| compound | symmetry | functional | result |
|---|---|---|---|
| Al<sub>3</sub>LaNi<sub>2</sub> | P6/mmm, #191 | r2SCAN | cell volume 101.0 Å³; number of formula units Z 1 |
| CaMnBr4 | Fdd2 | r²SCAN+U | unit cell volume (48 atoms) 1437 Å³ |
| AsS<sub>3</sub>Y | Ama2, #40 | r²SCAN+rVV10 | volume of the unit cell 537.4 Å³; number of formula units Z 4 |
| O<sub>7</sub>Sr<sub>3</sub>Zr<sub>2</sub> | I4/mmm, #139 | SevenNet-0 (machine-learned potential) | volume of the unit cell 370.9 Å³; number of atoms in the cell 24 |
| La<sub>2</sub>Sb | P4/nmm, #129 | PBEsol | conventional cell volume (Z = 2) 190.2 Å³; volume per atom 31.70 Å³ |
| S<sub>6</sub>Sn<sub>2</sub>Zr | P-31m, #162 | PET-OMAD-S+D3(BJ) (machine-learned potential) | unit cell volume 190.4 Å³; number of formula units Z 1; volume per atom 21.15 Å³ |
| As<sub>2</sub>In<sub>2</sub>Te<sub>5</sub> | P-3m1, #164 | vdW-DF-cx | unit cell volume 255.8 Å³; number of formula units Z 1 |
| CdSe<sub>3</sub>Zn<sub>2</sub> | Cc, #9 | r²SCAN+rVV10 | unit cell volume 582.0 Å³; number of atoms in the cell 24 |
| LiSn | I4<sub>1</sub>/amd, #141 | r²SCAN+rVV10 | unit cell volume (8 atoms) 166.7 Å³; volume per atom 20.84 Å³ |
| CaGaSrZn | F-43m, #216 | OFR2 | volume of the conventional unit cell 412.4 Å³; number of formula units Z 4 |
| N-Nb<sub>2</sub>O<sub>5</sub> | - | r²SCAN+D3(BJ)-ATM | cell volume V 1576 Å³; number of atoms in the cell 112 |
| C<sub>2</sub>GaSiTi<sub>4</sub> | P-6m2, #187 | r2SCAN | cell volume 105.8 Å³; number of atoms in the cell 8; volume per atom 13.23 Å³ |
| Si<sub>3</sub>Sn | P3m1, #156 | MACE-MPA-0 (machine-learned potential) | conventional cell volume 95.82 Å³; number of formula units Z 1; volume per atom 23.96 Å³ |
| Au<sub>3</sub>K<sub>2</sub> | Immm, #71 | PBEsol | cell volume (10 atoms) 264.2 Å³; volume per atom 26.42 Å³ |
| Ag<sub>2</sub>AuBi<sub>2</sub> | Cmce, #64 | PBEsol | unit cell volume (20 atoms) 450.5 Å³ |
| F<sub>4</sub>O<sub>5</sub>Ta<sub>3</sub> | P2<sub>1</sub>, #4 | r2SCAN | unit cell volume 367.4 Å³; number of atoms in the cell 24 |